## Sc<sub>3</sub>RhGa<sub>3</sub> (space group C2/m)
r²SCAN results
ε″ (interband, 3 eV): 11
ε″ (interband, 5 eV): 10

## MgLa3O (space group Pm-3m)
OFR2 results
density of states N(E) averaged over approximately E<sub>F</sub> ± 0.2 eV: 0.785 states/eV per atom

## Rb3KW2S8 (space group P-3m1)
r2SCAN+rVV10 shifted to the HSE06 gap results
ordinary-ray index of refraction at a wavelength of 589 nm: 2.29
n (E ∥ c, λ = 589 nm): 2.33

## K<sub>2</sub>SiS<sub>4</sub> (space group C2/m)
HSE results
computed band gap: 3.4 eV

## Ba<sub>2</sub>BiInS<sub>5</sub> (space group Cmc2<sub>1</sub>), N substituting for S (N<sub>S</sub>), site 4a at 0 0.04 0.63, in the growth that favours it most
r2SCAN+rVV10 with HSE06 band edges results
remark: further charges may be stable
energy of defect formation with the Fermi level at the gap centre: 3.04 eV

## Bi<sub>3</sub>GaS<sub>6</sub> (space group Cmc2<sub>1</sub>), Ga vacancy (V<sub>Ga</sub>)
r2SCAN+rVV10 with HSE06 band edges results
remark: further charges may be stable
ZPL for capture of a valence-band hole (initial charge state +2): 1.34 eV

## Ta<sub>3</sub>TiC<sub>2</sub>Pb<sub>2</sub> (space group P3m1)
HSE results
V/N: 16 Å³ per atom

## Cu<sub>2</sub>Ga<sub>2</sub>SeS<sub>3</sub> (space group C2), (20-1) slab, Cu termination above S, from the bulk band edges
HSE results
surface electron affinity (EA): 3.9 eV

## CuGeO<sub>3</sub> (space group P2<sub>1</sub>/c)
r2SCAN shifted to the HSE06 gap results
n (E ∥ b, λ = 589 nm): 2.01
RI at 589 nm (vibration direction 34° from a): 2.05
refractive index at 589 nm at 37° to the c axis: 2.17

## NaBaVF<sub>6</sub> (space group P312)
r2SCAN+U results
B/G: 2.78
longitudinal elastic wave velocity (v<sub>l</sub>): 4.58 km/s
v<sub>t</sub>: 2.26 km/s
average sound speed v<sub>avg</sub>: 2.53 km/s
T<sub>D</sub>: 297 K
amorphous limit of the lattice thermal conductivity: 0.78 W m⁻¹ K⁻¹

## Ba<sub>3</sub>Cr<sub>2</sub>O<sub>8</sub> (space group C2)
r2SCAN+U results
bulk modulus K: 79 GPa

## CsRb<sub>2</sub>VO<sub>4</sub> (space group Pmn2<sub>1</sub>)
r²SCAN results
formation energy per atom: -2.3 eV per atom